formula & space group & case & functional & remark & result \\
\hline
Ti$_{2}$Au$_{2}$AlTl & P$\bar{4}$m2, No. 115 & - & HISS & - & shear modulus (Hill average) 51.66 GPa; Young's modulus (Hill average) 137.0 GPa; energy of mixing from TiAuAl and TiAuTl in the F-43m structure -3.144 meV/atom; Poisson's ratio (Hill average) 0.326; longitudinal speed of sound in a polycrystal 4.429 km/s; transverse speed of sound in a polycrystal 2.252 km/s \\
MgIn & Pmma, No. 51 & - & r²SCAN & - & reflectance (450 nm) 87 %; reflectance (550 nm) 81 %; reflectance (633 nm) 77 %; reflectance (650 nm) 76 % \\
Ba3SrNi2 & C2/m & - & r²SCAN+rVV10 & - & electrons outside the atoms per formula unit 0.09 \\
Ba$_{2}$SnIr$_{3}$O$_{12}$ & C2, No. 5 & - & r²SCAN & - & field gradient Vzz (Ba) 3.57 ×10²¹ V/m²; field gradient's asymmetry (Ba) 0.77; quadrupole coupling size (Ba) 20.4 MHz; highest NQR line (Ba) 11.1 MHz; field gradient Vzz (Sn) 7.13 ×10²¹ V/m²; field gradient's asymmetry (Sn) 0.54 \\
CoPtSe4 & P1 & - & r²SCAN & doubtful: it includes the strain energy of another functional's geometry & energy of formation -0.37 eV per atom \\
Y$_{2}$Zr$_{2}$O$_{7}$ & Fd$\bar{3}$m, No. 227 & - & r²SCAN shifted to the HSE06 gap & - & onset of direct absorption at 10 per μm 6.04 eV; direct absorption at 589 nm 0.00 per μm; efficiency of an ideal solar cell 0.5 μm thick by direct absorption 0.0 % \\
Sr$_{4}$MgSi$_{2}$N$_{6}$ & Fddd, No. 70 & conduction electrons & r²SCAN+SOC & - & Seebeck coefficient at 300 K (doping 1e+18 per cm³) -369 μV/K; Seebeck coefficient at 300 K (doping 1e+19 per cm³) -182 μV/K; Seebeck coefficient at 300 K (doping 1e+20 per cm³) -56 μV/K; Seebeck coefficient at 300 K (doping 1e+21 per cm³) -41 μV/K \\
amorphous Ti55Hf27Al18 oxide & - & - & r²SCAN+rVV10 & a learned potential made the glass; this method failed its lab check; its conductivities tend to be low & Allen-Feldman thermal conductivity (600 K) 1.23 W/(m K) \\
Ag$_{2}$AlF$_{5}$ & Immm, No. 71 & calculated at 300 K & r²SCAN & - & lattice thermal conductivity 2.3 W/(m K); isotopically pure lattice thermal conductivity 2.3 W/(m K); lattice thermal conductivity in 100 nm grains 2.1 W/(m K); lattice thermal diffusivity 0.85 mm²/s; isochoric heat capacity 2.70 MJ/(m³ K); heat capacity weighted anharmonic linewidth percent of frequency 7.6 \\
Ti$_{8}$FeCo$_{2}$ & C2/m, No. 12 & - & r²SCAN & - & net moment 0.00 μB per atom \\
SrPt3Sn2 & P6/mmm & - & GGA-PBEsol & - & lowest optical phonon at the zone centre (negative if imaginary) -39.53 cm⁻¹ \\
KBaB$_{5}$O$_{9}$ & P2$_{1}$/c, No. 14 & - & r²SCAN & - & energy of formation -2.74 eV per atom \\
Cu2AlGeTe4 & I-42m & - & r²SCAN+rVV10 & - & width of hyperbolic range 0.36 eV; mean interband ε2 from 800 to 2500 nm 3.6 \\
InNbO4 & P2/c & In vacancy & r²SCAN with HSE06 band edges & further charges may be stable & unpaired electrons (charge +2) 1; unpaired electrons (charge +1) 2; unpaired electrons (charge -3) 0.00 \\
YScAg4 & C2/m & +0.5% biaxial strain in the (010) plane & r²SCAN+SOC & - & volume 20.0 Å³ per atom \\
beta-GeS$_{2}$ & P2$_{1}$/c, No. 14 & $\mathrm{Ga_{Ge}}$, 4e site (0.17, 0.69, 0.78) & r²SCAN+rVV10 with HSE06 band edges & - & zero phonon line (electron capture at charge 0) 2.45 eV; relaxation energy (electron capture at charge 0) 0.56 eV; mean phonon energy (electron capture at charge 0) 30 meV; lower bound on the Huang Rhys factor (electron capture at charge 0) 18.3; classical barrier to nonradiative capture (electron capture at charge 0) 1.61 eV; emission peak if radiative (electron capture at charge 0) 1.89 eV \\